Calculations on SiTeS [P21/c] with Boltzmann equation in r2SCAN+rVV10 yield a r2SCAN BTE coherent share of κ<sub>lat</sub> at 300 K of 2.98 %, a κ<sub>ph</sub> anisotropy ratio (max/min, 300 K, r2SCAN-BTE) of 4.06, a lattice contribution to the thermal conductivity along the least conducting axis at 300 K, calculated by solving the BTE with the r²SCAN functional of 0.79 W m-1 K-1, a mean fractional phonon linewidth at T = 300 K from r²SCAN Boltzmann transport calculations of 1.34 % and an average κ<sub>lat</sub> (r2SCAN+vdW, 300 K) of 1.9 W m-1 K-1.
Calculations on V<sub>2</sub>SiO<sub>5</sub> [No. 141] with Boltzmann equation in r2SCAN yield a r2SCAN BTE coherent share of κ<sub>lat</sub> at 300 K of 9.44 % and a r2SCAN average phonon linewidth-to-frequency ratio at 300 K of 2.1 %.